First-principles data

## Ni3TaSe4 [P-43m, no. 215]
DFT-r2SCAN results
formation energy: -0.5 eV/atom

## TiCdO3 [R3c, no. 161]
r²SCAN+D3(BJ) results
formation energy: -2.5 eV/atom
measured: TiCdO3 (phase not stated): formation enthalpy -1231.8 kJ/mol (298 K)